## Sr2CuO2Br (No. 166), temperature: 300 K
r2SCAN results
3rd-order/2nd-order force ratio in percent for thermal displacements with classical statistics: 21
% of heat-carrying phonon scattering from 4ph processes: 16
coherences' conductivity κ_C as a percentage of total lattice thermal conductivity: 2

## B19 TiAu, temperature: 600 K
r2SCAN results
3rd-order/2nd-order force ratio in percent for thermal displacements with classical statistics: 28
% of heat-carrying phonon scattering from 4ph processes: 19
coherences' conductivity κ_C as a percentage of total lattice thermal conductivity: 3

## wurtz-kesterite Ag2ZnSiS4, temperature: 300 K
r2SCAN results
3rd-order/2nd-order force ratio in percent for thermal displacements with classical statistics: 21
% of heat-carrying phonon scattering from 4ph processes: 25
coherences' conductivity κ_C as a percentage of total lattice thermal conductivity: 22

## kesterite-type Cu2ZnSiSe4, temperature: 600 K
r2SCAN results
3rd-order/2nd-order force ratio in percent for thermal displacements with classical statistics: 29
% of heat-carrying phonon scattering from 4ph processes: 22
coherences' conductivity κ_C as a percentage of total lattice thermal conductivity: 8

## AlSnSbO6 (P-31c), at 300 K
r2SCAN results
3rd-order/2nd-order force ratio in percent for thermal displacements with classical statistics: 12
% of heat-carrying phonon scattering from 4ph processes: 2
coherences' conductivity κ_C as a percentage of total lattice thermal conductivity: 2

## BiMnSe3 (No. 11), temperature: 300 K
r²SCAN+rVV10 results
3rd-order/2nd-order force ratio in percent for thermal displacements with classical statistics: 23
% of heat-carrying phonon scattering from 4ph processes: 14
coherences' conductivity κ_C as a percentage of total lattice thermal conductivity: 29

## Rb2CoO3 (No. 64), temperature: 300 K
r²SCAN+U results
3rd-order/2nd-order force ratio in percent for thermal displacements with classical statistics: 24
% of heat-carrying phonon scattering from 4ph processes: 14
coherences' conductivity κ_C as a percentage of total lattice thermal conductivity: 13

## MgZnPdO4 (No. 74), temperature: 300 K
r2SCAN results
3rd-order/2nd-order force ratio in percent for thermal displacements with classical statistics: 15
% of heat-carrying phonon scattering from 4ph processes: 6
coherences' conductivity κ_C as a percentage of total lattice thermal conductivity: 1